DFT results

## Sn₂Al₂Ba₃ (space group Immm)
r2SCAN results
C44: 18.2 GPa
C55: 15.8 GPa
C66: 29.5 GPa

## AlCu₂Yb₂ (space group Immm)
r2SCAN results
Yb-5d N(EF) per eV per Yb atom: 0.47
Yb-4f N(EF) per eV per Yb atom: 1.04
Cu-3d N(EF) per eV per Cu atom: 0.090
Al-3p N(EF) per eV per Al atom: 0.71

## Mo₃CsS₃ (space group P6₃/m), (0001) face, t_film = 4.4 Å
PBEsol results
surface ionisation energy: 4.13 eV

## Hg₄Ag₅P₈Cl₅ (space group C2/m)
r2SCAN results
electron effective mass for density of states calculations: 0.88 m_0
conduction-band effective DOS at 300 K: 2.1e+19 cm⁻³
ΔE to next CB: 0.31 eV
effective mass of holes: 1.7 m_0
hole density-of-states effective mass: 4.3 m_0
VB effective density of states at 300 K: 2.3e+20 cm⁻³

## Sn₂ZnO₅ (space group Cmcm)
r2SCAN results
effective electron mass in the c direction: 0.24 m_0
electron effective mass along a: 0.26 m_0
effective electron mass in the b direction: 0.26 m_0

## Sc2AuGa3 (space group P3m1)
OFR2 results
calculated VBM–CBM gap: 0.00 eV

## InLaF₆ (space group Fm3̄m), (100) face, F termination above LaInF₄, from the bulk band edges
r2SCAN results
CBM depth below vacuum: 3.90 eV

## Yb (space group P63/mmc)
r2SCAN results
ρλ along the worst axis: 27.7 ×10⁻¹⁶ Ω m²

## Mn₂La₂Si₂C (space group C2/m)
r2SCAN results
magnetic moment per atom: 0.00 μB/atom

## CaAl2Si2-type Cd₂BaAs₂, conduction-band electrons
r2SCAN + spin-orbit coupling results
remark: The undoped crystal's own electrons and holes change the coefficient by 10 μV/K or more up to 10¹⁸ per cm³ at 900 K, and the second set's often at heavier doping and lower temperature too. Those values hang on the gap, and on giving electrons and holes the same relaxation time. r2SCAN usually makes a gap too narrow. HSE06 gives these bands a gap of 0.88 eV
largest ratio of power factor to scattering time at 600 K with a thermopower of at least 100 μV/K in magnitude: 14 ×10¹⁰ W/(m K² s)
largest ratio of power factor to scattering time at 900 K with a thermopower of at least 100 μV/K in magnitude: 22 ×10¹⁰ W/(m K² s)

## amorphous La₀.₄₆Hf₀.₃₆Si₀.₁₈O₁.₇₇
r2SCAN+rVV10 results
remark: a learned potential made the glass
harmonic vibrational heat capacity per unit mass at 100 K: 0.152 J g⁻¹ K⁻¹
harmonic vibrational heat capacity per unit mass at 150 K: 0.217 J g⁻¹ K⁻¹
harmonic vibrational heat capacity per unit mass at 200 K: 0.265 J g⁻¹ K⁻¹
harmonic vibrational heat capacity per unit mass at 250 K: 0.301 J g⁻¹ K⁻¹
harmonic vibrational heat capacity per unit mass at 300 K: 0.327 J g⁻¹ K⁻¹
harmonic vibrational heat capacity per unit mass at 400 K: 0.362 J g⁻¹ K⁻¹

## AlMgLa₃S₇ (space group P6₃), valence-band holes
HSE06 + spin-orbit coupling results
S (300 K, doping 1e+18 cm⁻³): 525 uV/K
S (300 K, doping 1e+19 cm⁻³): 331 uV/K
S (300 K, doping 1e+20 cm⁻³): 162 uV/K
S (300 K, doping 1e+21 cm⁻³): 57 uV/K

## MnCs₂I₂Cl₂ (space group C2/m)
r2SCAN+U+rVV10 results
absolute value of the spin moment μS at the Mn site (SOC included): 4.36 μB

## Sc2AuN (space group R-3m)
r2SCAN results
remark: the magnetic order is undecided
largest atomic magnetic moment: 0.04 μB
μ_0M_s: 0.06 T
magnitude of the spin polarization at the Fermi level: 48 %
min(E_non-FM) − EFM: 2 meV per magnetic atom

## Al₂Cu₂Te₃S (space group C2), (111̄) face, Al termination above Te, from the bulk band edges
r2SCAN+rVV10 results
surface ionisation energy: 5.03 eV

## Bi₂ScSbSe₆, point defect P_Se (site 2 of 6) in a sheet, 1-in-24 replacement
HISS results
remark: doubtful
CBM depth below vacuum: 6.18 eV

## CuPt-ordered In₂AsP, conduction-band electrons
r2SCAN + spin-orbit coupling results
remark: The undoped crystal's own electrons and holes change the coefficient by 10 μV/K or more up to 10¹⁸ per cm³ at 900 K, and the second set's often at heavier doping and lower temperature too. Those values hang on the gap, and on giving electrons and holes the same relaxation time. r2SCAN usually makes a gap too narrow. HSE06 gives these bands a gap of 0.74 eV
S (600 K, doping 1e+18 cm⁻³): -209 uV/K
S (600 K, doping 1e+19 cm⁻³): -81 uV/K

## Mn₂CoSr₈N₈ (space group C2/m)
HSE06 results
calculated VBM–CBM gap: 0.00 eV

## rock-salt BaSe, (210) face, BaSe termination above BaSe
r2SCAN+rVV10 results
calculated band gap energy at the crystal face: 2.12 eV

## Zr8CoNi3 (space group P422)
LAK results
remark: doubtful: it includes the strain energy of another functional's geometry
ΔEf: -0.16 eV atom⁻¹

## Ga₂InMg₉ (space group P4/mmm)
SevenNet-0 (machine-learned potential) results
bulk elastic modulus: 39 GPa

## junction between Al0.6875In0.3125P and AlP0.8125As0.1875, coherently strained to (001)-oriented AlP0.8125As0.1875
HSE06 + spin-orbit coupling results
Ec(AlAs₀.₁₈₇₅P₀.₈₁₂₅) - Ec(In₀.₃₁₂₅Al₀.₆₈₇₅P): -0.119 eV
Ev(In₀.₃₁₂₅Al₀.₆₈₇₅P) - Ev(AlAs₀.₁₈₇₅P₀.₈₁₂₅): 0.170 eV
calculated bandgap of Al0.6875In0.3125P: 2.09 eV
calculated bandgap of AlP0.8125As0.1875: 2.15 eV

## In₄ScBa₃ (space group P4/mmm)
r2SCAN results
Ba 5p orbital occupancy per atom: 5.9
barium 5p band centre (filled states only, Fermi level at zero): -13.99 eV
Sc 3d orbital occupancy per atom: 1.7
scandium 3d band centre (filled states only, Fermi level at zero): -1.52 eV
In 5s orbital occupancy per atom: 1.5
indium 5s band centre (filled states only, Fermi level at zero): -5.05 eV

## SnHfSe₂Te₂ (space group P3̄m1), uniaxial strain ∥ [0001]: -3.6%, transverse dimensions constant
r2SCAN results
density of states within about 0.2 eV of the Fermi energy: 0.138 states/eV per atom